Calculated properties

1. Ti4GeN3 (P63/mmc, no. 194), element: Ge: r2SCAN, harmonic one-dimensional root-mean-square displacement of germanium at 298 K from r2SCAN 0.081 Å